Computed values

LaMoO4 (C2/c), at 600 K by r2SCAN+U => cubic anharmonicity of the forces at classical thermal amplitudes as a percentage of the harmonic term 21, 4ph percentage of the scattering rate of heat-carrying modes 15, percent of lattice heat conduction due to interband phonon tunneling 31
ordered Sr0.5Ca0.5P (P-62m), temperature: 300 K by r2SCAN+rVV10 => cubic anharmonicity of the forces at classical thermal amplitudes as a percentage of the harmonic term 20, 4ph percentage of the scattering rate of heat-carrying modes 4, percent of lattice heat conduction due to interband phonon tunneling 3
PdZnLa2O6 (P2_1/c), temperature: 300 K by r²SCAN => cubic anharmonicity of the forces at classical thermal amplitudes as a percentage of the harmonic term 16, 4ph percentage of the scattering rate of heat-carrying modes 6, percent of lattice heat conduction due to interband phonon tunneling 11
LiCaSb (Pnma), at 600 K by r²SCAN => cubic anharmonicity of the forces at classical thermal amplitudes as a percentage of the harmonic term 27, 4ph percentage of the scattering rate of heat-carrying modes 14, percent of lattice heat conduction due to interband phonon tunneling 8
Ga2Mn3O8 (C2/m), temperature: 300 K by r2SCAN+U => cubic anharmonicity of the forces at classical thermal amplitudes as a percentage of the harmonic term 15, 4ph percentage of the scattering rate of heat-carrying modes 7, percent of lattice heat conduction due to interband phonon tunneling 3
SiH (P-3m1), temperature: 300 K by r2SCAN+rVV10 => cubic anharmonicity of the forces at classical thermal amplitudes as a percentage of the harmonic term 18, 4ph percentage of the scattering rate of heat-carrying modes 22
CsDyCdTe3 (Cmcm), at 300 K by r2SCAN+rVV10 => cubic anharmonicity of the forces at classical thermal amplitudes as a percentage of the harmonic term 22, 4ph percentage of the scattering rate of heat-carrying modes 13, percent of lattice heat conduction due to interband phonon tunneling 7
Cr2ZnTe4 (Fd-3m), temperature: 600 K by r2SCAN+rVV10 => cubic anharmonicity of the forces at classical thermal amplitudes as a percentage of the harmonic term 26, 4ph percentage of the scattering rate of heat-carrying modes 12, percent of lattice heat conduction due to interband phonon tunneling 4
ZnNd2BaS5 (I4/mcm), temperature: 300 K by r²SCAN => cubic anharmonicity of the forces at classical thermal amplitudes as a percentage of the harmonic term 18, 4ph percentage of the scattering rate of heat-carrying modes 8, percent of lattice heat conduction due to interband phonon tunneling 19
La2MgNiO6 (R-3), at 600 K by r2SCAN+U => cubic anharmonicity of the forces at classical thermal amplitudes as a percentage of the harmonic term 19, 4ph percentage of the scattering rate of heat-carrying modes 23, percent of lattice heat conduction due to interband phonon tunneling 32
ZnGaAsS (R3m), at 300 K by r²SCAN => cubic anharmonicity of the forces at classical thermal amplitudes as a percentage of the harmonic term 17, 4ph percentage of the scattering rate of heat-carrying modes 10, percent of lattice heat conduction due to interband phonon tunneling 1
LaAsO3 (P21/c), at 600 K by r²SCAN => cubic anharmonicity of the forces at classical thermal amplitudes as a percentage of the harmonic term 22, 4ph percentage of the scattering rate of heat-carrying modes 14, percent of lattice heat conduction due to interband phonon tunneling 21
InTe2Se (P2_1/m), temperature: 300 K by r2SCAN+rVV10 => cubic anharmonicity of the forces at classical thermal amplitudes as a percentage of the harmonic term 20, 4ph percentage of the scattering rate of heat-carrying modes 12, percent of lattice heat conduction due to interband phonon tunneling 8
Al4InCuS8 (R3m), temperature: 600 K by r²SCAN => cubic anharmonicity of the forces at classical thermal amplitudes as a percentage of the harmonic term 24, 4ph percentage of the scattering rate of heat-carrying modes 11, percent of lattice heat conduction due to interband phonon tunneling 19
Cs3SbS4 (Pnma), at 300 K by r2SCAN+rVV10 => cubic anharmonicity of the forces at classical thermal amplitudes as a percentage of the harmonic term 23, 4ph percentage of the scattering rate of heat-carrying modes 24, percent of lattice heat conduction due to interband phonon tunneling 44
La2OTe2 (Ibam), temperature: 300 K by r2SCAN+rVV10 => cubic anharmonicity of the forces at classical thermal amplitudes as a percentage of the harmonic term 16, 4ph percentage of the scattering rate of heat-carrying modes 7, percent of lattice heat conduction due to interband phonon tunneling 7